| Compound | Symmetry | Method | Result |
|---|---|---|---|
| ordered Ta2.5Nb0.5Ir | P-4m2 | r2SCAN | Nb-site Vzz 8.17 ×10²¹ V/m²; EFG asymmetry parameter η at the Nb site 0.00; magnitude of CQ(Nb) 63.2 MHz; highest Nb NQR frequency 10.5 MHz |
| cubic ScPd3(100) on an orthorhombic copper diselenide (101) substrate | - | r2SCAN+rVV10 | separation work 2.50 J m⁻²; shortest nearest-neighbor distance across the interface 2.42 Å; ΔΦ (ScPd3 relative to CuSe2) -1.06 eV |